Crystal; Symmetry; Case; Method; Remark; Result
orthorhombic ordered LaIn1.5Al0.5; Fmmm; -; DFT (r2SCAN); -; "La 5d partial density of states at the Fermi level per eV per La atom 0.78; La 4f partial density of states at the Fermi level per eV per La atom 0.083; In 5s partial density of states at the Fermi level per eV per In atom 0.031; In 5p partial density of states at the Fermi level per eV per In atom 0.24; Al 3p partial density of states at the Fermi level per eV per Al atom 0.26"
monoclinic LiP2; P21/c; -; r2SCAN shifted to the HSE06 gap; -; "zero-frequency electronic refractive index 2.74; electronic contribution to the dielectric constant 7.52; 589 nm refractive index 3.04; birefringence in the long-wavelength limit 0.176; refractive-index anisotropy at 589 nm 0.283; direct-transition absorption onset at α = 1 × 10⁴ cm⁻¹ 2.35 eV"
Au8InSb2; P-1; -; DFT (r2SCAN); -; "occupation n_5s per Sb atom 1.8; band center ε_5s − EF of occupied Sb states -9.52 eV; occupation n_5p per Sb atom 3.4; band center ε_5p − EF of occupied Sb states -3.92 eV"
monoclinic BaBiO(BO3); C2/m; -; DFT (r2SCAN); -; "αe 3.35; polaron binding energy E_pol (electron) 153 meV; m*_pol (electron) 1.8 m_0; Fröhlich α (holes) 7.52; mean energy of the longitudinal polar phonons 43 meV"
monoclinic dibarium germanate (Ba2GeO4); P21/c; barium vacancy, atomic position 4e: 0.32, 0.66, 0.58; r2SCAN with HSE06 band edges; -; "zero-phonon line for electron capture in charge state -1 4.21 eV; reorganisation energy λ for electron capture by a centre of charge -1 1.31 eV; average phonon energy for electron capture in charge state -1 49 meV; Huang–Rhys factor S (lower bound, electron capture, q = -1) 26.9; classical energy barrier to non-radiative electron capture by the defect in charge state -1 1.60 eV; peak photon energy emitted if electron capture by the -1 charge state is radiative 2.90 eV"
Ca2CuO2Cl2; I4/mmm; -; r2SCAN+U; -; "occupation n_3d per Cu atom 9.2; normalized first moment of the occupied Cu 3d projected density of states about the VBM -3.65 eV; occupation n_2p per O atom 5.3; normalized first moment of the occupied O 2p projected density of states about the VBM -2.76 eV; occupation n_3p per Cl atom 5.7; normalized first moment of the occupied Cl 3p projected density of states about the VBM -3.29 eV"
B3AlP2Sb2; P3m1; -; hybrid DFT (HSE06); -; lowest ω_opt(Γ) (< 0 if imaginary) 50.85 cm-1
monoclinic Cs2SiTe2S; C2/m; -; r2SCAN+rVV10; -; "single-crystal elastic constant C44 3.6 GPa; single-crystal elastic constant C55 8.7 GPa; single-crystal elastic constant C66 1.7 GPa; single-crystal elastic constant C15 4.5 GPa; single-crystal elastic constant C25 -1.9 GPa; single-crystal elastic constant C35 -4.1 GPa"
tetragonal AgInGa4S4Se4; P-42m; [110]–[001] shear strain: +0.75%; hybrid DFT (HSE06); -; calculated band-gap energy 1.32 eV
amorphous TiYN (atomic ratio Ti:Y:N = 64:21:15); -; -; DFT (r2SCAN); a learned potential made the glass; "mass density ρm 4.624 g/cm3; average CN 11.2; average bond distance 2.925 Å; formation energy per atom -0.387 eV per atom"
monoclinic YScAlIn3Te6; C2; C2 chemical order, 40% hetero-pairs; DFT-PBEsol; -; density of states N(E) averaged over approximately EF ± 0.4 eV 0.257 states/eV per atom
triclinic V4O7F5; P1; -; r2SCAN+U; -; "Néel temperature 2.9 K; magnetic transition temperature (MFA) 12 K; paramagnetic Curie–Weiss temperature -9.9 K; magnon bandwidth 6.6 meV; fastest spin-wave speed 4.6 km/s; spin-wave velocity along the slowest direction 0.59 km/s"
La2BiH3; C2/m; -; DFT (r2SCAN); -; CBM effective mass 0.59 m_0
InAl2Sb3; Cmc21; -; DD-r2SCANH with spin-orbit coupling; -; calculated band-gap energy 1.26 eV
triclinic C12H8O4N2; P-1; -; r2SCAN+rVV10; -; "convex hull distance ΔE_hull 211 meV per atom; atomisation energy per atom 5.40 eV per atom; mass per unit volume 1.72 g/cm3"
CaBiO3; Pnma; -; DFT (r2SCAN); -; "CIELAB lightness 50; a* (CIELAB colour) -2; CIELAB b* 7; C*ab 7"